compound	space group	case	functional	result
IO3 (iodine trioxide)	P-1, triclinic	-	r2SCAN+rVV10	⟨q_Bader⟩(I) 3.16 e; ⟨q_Bader⟩(O) -1.05 e
BiSc2O2	I4/mmm, tetragonal	-	PBEsol	ω_log 5.1 meV; intrinsic London penetration depth 49 nm; intrinsic coherence length ξ_0 1784 nm; λ_ep⟨(ħω)²⟩ 75 meV²
Co2Ni4Zn	C2/m	-	r²SCAN	PDOS(E_F) of cobalt 3d orbitals per eV per atom of Co 0.76; PDOS(E_F) of nickel 3d orbitals per eV per atom of Ni 0.84; PDOS(E_F) of zinc 3d orbitals per eV per atom of Zn 0.019
La2ZnO4	C2/m, monoclinic	-	HSE06	optical dielectric constant 3.66; refractive index n 1.91; refractive index anisotropy (Δn) 0.047; optical reflectivity at photon energies below E_g 0.098; high-frequency polarizability α_∞ 13.2 Å³ per formula unit
La5S6	C2/m, monoclinic	-	r2SCAN+rVV10	N(E_F) 0.47 per eV per atom
Ta2As	Pnnm	(100) surface, ending in half a plane of As over TaAs, Ta, Ta, Ta2As, Ta, Ta, Ta2As, Ta, Ta, TaAs and 2 As	r²SCAN	specific surface energy 1.6 J/m2
Y2AsP	R-3m, rhombohedral	-	r²SCAN	4d orbital population per Y atom (occupied states) 1.9; 4s orbital population per As atom (occupied states) 1.5; As 4s-band center vs. E_F (occupied states) -10.27 eV; 4p orbital population per As atom (occupied states) 4.0; As 4p-band center vs. E_F (occupied states) -2.14 eV; 3p orbital population per P atom (occupied states) 4.0
Co2Ga2Ge	P-3m1, trigonal	biaxially strained by +1% in the (0001) plane	PBEsol+DMFT	largest screened d-shell local moment in the paramagnetic phase 0.155 μ_B; max. instantaneous d moment 1.370 μ_B; QP mass enhancement 1.350
Ag2HgSnTe3S	Cm	Ag vacancy, in the growth that favours it most	r2SCAN+rVV10 with HSE06 band edges	formation energy (E_F = E_g/2) 0.31 eV
Ba9SrTi10O30	P4, tetragonal	-	r2SCAN+D4	volume 13 A^3/atom
Y2GeCl2	R-3m, rhombohedral	-	r2SCAN+rVV10	E above hull 0.0 meV per atom; cohesive energy per atom 5.03 eV atom⁻¹; calculated density 4.06 g/cc
Ca3Al2P4	Pnnm, orthorhombic	-	r²SCAN	Fröhlich coupling constant α for electrons 0.836; stabilisation energy of the electron polaron 33 meV; electron-polaron mass m_pol 0.43 m_e; hole Fröhlich coupling constant 0.975; stabilisation energy of the hole polaron 38 meV; h⁺ polaron eff. mass 0.61 m_e
Na2MnU2(C2O4)6·4H2O	P-1, triclinic	-	r2SCAN+U	E above hull 46 meV per atom; calculated density 3.32 g/cc
InAlAs2(110) covered by Mg	-	-	r²SCAN	interface energy -0.591 J/m2
Hf4C3O	Pm-3m, cubic	-	PBEsol	calculated bandgap energy 0.0 eV
Sc2OCl3	C2/m, monoclinic	-	r2SCAN+rVV10	m*_h,b 7.3 m_e; a-axis hole mass m_h,a 15 m_e; effective mass of holes along c* 46 m_e
eta-Hf3N2	R-3m	-	r²SCAN	E_form -1.6 eV atom⁻¹
Mn2FeAlO6	P1	-	HSE06	max abs(m) in Fe atomic spheres 3.95 μ_B; max abs(m) in Mn atomic spheres 3.37 μ_B; max abs(m) in O atomic spheres 0.13 μ_B
Sr2Cu4ZnGa3	P-4m2, tetragonal	-	r²SCAN	V_zz(Sr) -0.81 ×10²¹ V/m²; Sr-site field-gradient asymmetry parameter 0.38; unsigned quadrupole coupling constant (QCC) of Sr 5.95 MHz; highest ν_NQR(Sr) 0.979 MHz; V_zz(Zn) 3.77 ×10²¹ V/m²; Zn-site field-gradient asymmetry parameter 0.00
alpha-titanium nitride iodide	Pmmn, orthorhombic	S-on-N substitution (S_N)	HSE06	(1+/0) donor level above the valence band 0.55 eV; (1+/0) donor level below the conduction band 0.00 eV
NbZrTa2Si2	Fmm2	on the lattice of HfZrTa2Si2	PBEsol	average DOS within approximately ±0.2 eV of the Fermi level 0.643 states/eV per atom; unscreened plasma energy averaged over polarisation directions 3.865 eV; ρ_0λ averaged over transport directions 13.36 10⁻¹⁶ Ω m²
CaMn3O6	P21/c, monoclinic	-	r2SCAN+U	nearest-neighbour Mn–O distance 1.83 Å; nearest-neighbour Ca–O distance 2.24 Å
Sb solute in Cu	-	-	r²SCAN	change in stacking fault energy per unit solute concentration -7.46 mJ/m² per at.%; stacking fault energy of the pure metal 51.1 mJ/m²; change in crystal volume due to one solute atom 11.6 Å3
Cd2Zn4S3Se3	P3m1, trigonal	-	HSE12s	volume 23 A^3/atom